compound	symmetry	theory	result
MgCuPtAl	F-43m	OFR2	unit cell volume 227.0 Å³; number of formula units Z 4
zirconium rhodium silicide (Zr$_{2}$Rh$_{3}$Si)	R$\bar{3}$m	N12	unit cell volume (hexagonal axes, 18 atoms) 283.1 Å³